First-principles data

optB88-vdW run on Au5GaSn4 intermetallic (space group P1), neutral Sn-on-Au antisite defect (Sn_Au) (site 5 of 5), calculated in a cell of 30 atoms finished: DOS within ~0.4 eV of EF = 0.395 states/eV per atom
r2SCAN+rVV10 run on C12H14IN6O2S (space group P-1) finished: 2p orbital population per C atom (occupied states) = 2.5, normalized first moment of the occupied C 2p projected density of states about the VBM = -5.88 eV, 1s orbital population per H atom (occupied states) = 0.5, normalized first moment of the occupied H 1s projected density of states about the VBM = -7.82 eV, 2p orbital population per O atom (occupied states) = 4.8, normalized first moment of the occupied O 2p projected density of states about the VBM = -4.83 eV